First-principles data

* CaYBiSe$_4$ (P2/m): r²SCAN+rVV10 calcium electric field gradient (V$_{zz}$) -1.13 ×10²¹ V/m², electric field gradient asymmetry η at the calcium nucleus 0.18, Ca quadrupolar coupling magnitude 1.12 MHz, position of the highest-frequency peak in the calcium NQR spectrum 0.239 MHz, yttrium electric field gradient (V$_{zz}$) -3.77 ×10²¹ V/m², electric field gradient asymmetry η at the yttrium nucleus 0.15
* ordered PdIn$_{0.75}$Al$_{0.25}$ (R3): r²SCAN indium electric field gradient (V$_{zz}$) -8.40 ×10²¹ V/m², electric field gradient asymmetry η at the indium nucleus 0.29, In quadrupolar coupling magnitude 157 MHz, position of the highest-frequency peak in the indium NQR spectrum 26.0 MHz, aluminum electric field gradient (V$_{zz}$) -2.59 ×10²¹ V/m², electric field gradient asymmetry η at the aluminum nucleus 0.00
* Bi3MoO7 (C2): r²SCAN+U molybdenum electric field gradient (V$_{zz}$) 6.04 ×10²¹ V/m², electric field gradient asymmetry η at the molybdenum nucleus 0.99, Mo quadrupolar coupling magnitude 3.21 MHz, position of the highest-frequency peak in the molybdenum NQR spectrum 0.851 MHz
* NaTl2YF6 (C2/m): r²SCAN yttrium electric field gradient (V$_{zz}$) -1.44 ×10²¹ V/m², electric field gradient asymmetry η at the yttrium nucleus 0.37
* Cs$_6$Au$_3$H$_2$Cl (C2/m): r²SCAN+rVV10 hydrogen electric field gradient (V$_{zz}$) -0.014 ×10²¹ V/m², electric field gradient asymmetry η at the hydrogen nucleus 0.68, H quadrupolar coupling magnitude 0.0010 MHz, position of the highest-frequency peak in the hydrogen NQR spectrum 0.0009 MHz, chlorine electric field gradient (V$_{zz}$) 0.42 ×10²¹ V/m², electric field gradient asymmetry η at the chlorine nucleus 0.70
* FrSnSe2S (P-1): r²SCAN+rVV10 francium electric field gradient (V$_{zz}$) 10.8 ×10²¹ V/m², electric field gradient asymmetry η at the francium nucleus 0.63, tin electric field gradient (V$_{zz}$) -6.52 ×10²¹ V/m², electric field gradient asymmetry η at the tin nucleus 0.45, sulfur electric field gradient (V$_{zz}$) 11.5 ×10²¹ V/m², electric field gradient asymmetry η at the sulfur nucleus 0.90
* C7H5CuN6S (P21/c): r²SCAN+rVV10 copper electric field gradient (V$_{zz}$) 6.21 ×10²¹ V/m², electric field gradient asymmetry η at the copper nucleus 0.37, Cu quadrupolar coupling magnitude 33.1 MHz, position of the highest-frequency peak in the copper NQR spectrum 16.9 MHz, sulfur electric field gradient (V$_{zz}$) 21.2 ×10²¹ V/m², electric field gradient asymmetry η at the sulfur nucleus 0.21
* V4W3Rh (Pmmm): r²SCAN rhodium electric field gradient (V$_{zz}$) 9.49 ×10²¹ V/m², electric field gradient asymmetry η at the rhodium nucleus 0.31
* CsGeH (P2$_1$/m): r²SCAN+rVV10 cesium electric field gradient (V$_{zz}$) 6.16 ×10²¹ V/m², electric field gradient asymmetry η at the cesium nucleus 0.37, Cs quadrupolar coupling magnitude 0.511 MHz, position of the highest-frequency peak in the cesium NQR spectrum 0.108 MHz, germanium electric field gradient (V$_{zz}$) -7.78 ×10²¹ V/m², electric field gradient asymmetry η at the germanium nucleus 0.22
* MgVZn$_6$ (P4/mmm): r²SCAN magnesium electric field gradient (V$_{zz}$) 0.44 ×10²¹ V/m², electric field gradient asymmetry η at the magnesium nucleus 0.02, Mg quadrupolar coupling magnitude 2.13 MHz, position of the highest-frequency peak in the magnesium NQR spectrum 0.640 MHz, vanadium electric field gradient (V$_{zz}$) -2.16 ×10²¹ V/m², electric field gradient asymmetry η at the vanadium nucleus 0.97
* La$_2$Ni$_2$In (Cmmm): r²SCAN lanthanum electric field gradient (V$_{zz}$) -3.05 ×10²¹ V/m², electric field gradient asymmetry η at the lanthanum nucleus 0.89, La quadrupolar coupling magnitude 15.2 MHz, position of the highest-frequency peak in the lanthanum NQR spectrum 2.98 MHz, nickel electric field gradient (V$_{zz}$) 6.37 ×10²¹ V/m², electric field gradient asymmetry η at the nickel nucleus 0.44
* TaPd$_2$Ag (P4/mmm): r²SCAN tantalum electric field gradient (V$_{zz}$) 1.35 ×10²¹ V/m², electric field gradient asymmetry η at the tantalum nucleus 0.00, Ta quadrupolar coupling magnitude 103 MHz, position of the highest-frequency peak in the tantalum NQR spectrum 22.1 MHz, palladium electric field gradient (V$_{zz}$) 0.21 ×10²¹ V/m², electric field gradient asymmetry η at the palladium nucleus 0.00
* Zn2Sn2AsP3 (C2): r²SCAN arsenic electric field gradient (V$_{zz}$) -17.2 ×10²¹ V/m², electric field gradient asymmetry η at the arsenic nucleus 0.55, As quadrupolar coupling magnitude 129 MHz, position of the highest-frequency peak in the arsenic NQR spectrum 67.7 MHz
* Cs$_3$Tl$_3$VI$_8$ (R$\bar{3}$m): r²SCAN+U+rVV10 cesium electric field gradient (V$_{zz}$) 5.63 ×10²¹ V/m², electric field gradient asymmetry η at the cesium nucleus 0.52, Cs quadrupolar coupling magnitude 0.467 MHz, position of the highest-frequency peak in the cesium NQR spectrum 0.097 MHz, thallium electric field gradient (V$_{zz}$) -6.85 ×10²¹ V/m², electric field gradient asymmetry η at the thallium nucleus 0.76
* Pd$_3$B (P6$_3$22): r²SCAN palladium electric field gradient (V$_{zz}$) 3.15 ×10²¹ V/m², electric field gradient asymmetry η at the palladium nucleus 0.56, Pd quadrupolar coupling magnitude 50.3 MHz, position of the highest-frequency peak in the palladium NQR spectrum 14.3 MHz, boron electric field gradient (V$_{zz}$) 0.06 ×10²¹ V/m², electric field gradient asymmetry η at the boron nucleus 0.00
* Sc$_4$NTe$_3$ (Cmmm): r²SCAN nitrogen electric field gradient (V$_{zz}$) -2.80 ×10²¹ V/m², electric field gradient asymmetry η at the nitrogen nucleus 0.38, N quadrupolar coupling magnitude 1.39 MHz, position of the highest-frequency peak in the nitrogen NQR spectrum 1.17 MHz